[SevenNet-0 (machine-learned potential)] CsRb4CuSb2 (R-3m): conventional cell volume (hexagonal axes) = 1012 Å³, number of atoms in the cell = 24, volume per atom = 42.18 Å³
[GGA-PBEsol] La4Se3S (Pm-3m, #221): conventional cell volume = 212.7 Å³, number of formula units Z = 1
[HSE] Ba7Cu8AuSi16O48 (P1): conventional cell volume = 1115 Å³, number of formula units Z = 1, volume per atom = 13.94 Å³
[EAM (force field)] D019 TiAl3: conventional cell volume (8 atoms) = 135.5 Å³
[r2SCAN+rVV10] TiCoNi2Sb4 (P-3m1, #164): conventional cell volume (Z = 1) = 143.0 Å³
[r2SCAN+rVV10] K2SnSe3 (P-1, #2): conventional cell volume = 391.3 Å³, number of formula units Z = 2
[GGA-PBEsol] LiLaOS (P4/nmm, #129): conventional cell volume (Z = 2) = 136.2 Å³
[r2SCAN+SOC] WVC (P-3m1, #164): conventional cell volume (Z = 2) = 69.92 Å³
[GGA-PBEsol] KAgF2 (Pmma, #51): conventional cell volume = 128.5 Å³, number of atoms in the cell = 8
[r²SCAN] Y12Al3O5 (Ia-3d, #230): conventional cell volume = 3634 Å³, number of atoms in the cell = 160
[HSEsol] La3AgO6 (P2/m, #10): conventional cell volume = 149.6 Å³, number of atoms in the cell = 10, volume per atom = 14.96 Å³
[r²SCAN] Y3Ti4O12 (Im-3m, #229): conventional cell volume = 451.8 Å³, number of atoms in the cell = 38
[GGA-PBE] TiTaGe2 (Pmm2): conventional cell volume (4 atoms) = 66.88 Å³
[r2SCAN+rVV10] Li3CmTe3 (R-3, #148): conventional cell volume (hexagonal axes, 42 atoms) = 1178 Å³
[SCAN] SrAgO2 (P4/mmm, #123): conventional cell volume (Z = 1) = 59.03 Å³
[MACE-MPA-0 (machine-learned potential)] TiSe2O6 (P21/c, #14): conventional cell volume (Z = 2) = 272.8 Å³
[GGA-PBEsol] Ni2AlO4 (Fd-3m, #227): conventional cell volume = 525.6 Å³, number of atoms in the cell = 56
[vdW-DF-cx] pyrite-type RhSe2 (Pa-3): conventional cell volume = 218.2 Å³, number of formula units Z = 4
[PBE+D3(BJ)] HfO2 (P63mc, #186): conventional cell volume (6 atoms) = 79.36 Å³, volume per atom = 13.23 Å³
[GGA-PBEsol] Na4Cu2PSb (Amm2, #38): conventional cell volume (16 atoms) = 345.4 Å³, volume per atom = 21.59 Å³
[DFT-LDA] Pb2SnTiO6 (Fm-3m): conventional cell volume = 495.1 Å³, number of atoms in the cell = 40
[PET-MAD-S 1.6 (machine-learned potential)] Al4As3PO16 (I-4): conventional cell volume = 778.7 Å³, number of atoms in the cell = 48
[r²SCAN] ThHg2Cd (Fm-3m, #225): conventional cell volume = 392.5 Å³, number of formula units Z = 4
[PET-OMAD-S (machine-learned potential)] Al6P5As (P3m1): conventional cell volume = 250.2 Å³, number of atoms in the cell = 12
[OFR2] monoclinic Ga2Se3: conventional cell volume = 490.8 Å³, number of atoms in the cell = 20
[r²SCAN] SrTa2O6 (Amm2): conventional cell volume = 1232 Å³, number of atoms in the cell = 90
[r²SCAN] Fe2RhPd (I4/mmm): conventional cell volume (Z = 2) = 109.0 Å³
[r²SCAN] V3Pd25In4 (Fm-3m): conventional cell volume (Z = 8) = 3930 Å³
[r²SCAN] Ti2Pd5Pt5 (C2/m, #12): conventional cell volume (Z = 2) = 359.5 Å³, volume per atom = 14.98 Å³
[r²SCAN] HfAl4C4 (P-3m1, #164): conventional cell volume = 210.1 Å³, number of formula units Z = 2, volume per atom = 11.67 Å³
[r²SCAN] LiNi3Sn2 (P6/mmm, #191): conventional cell volume = 97.86 Å³, number of formula units Z = 1
[r²SCAN] Ta2NbRu (Fm-3m): conventional cell volume = 265.0 Å³, number of formula units Z = 4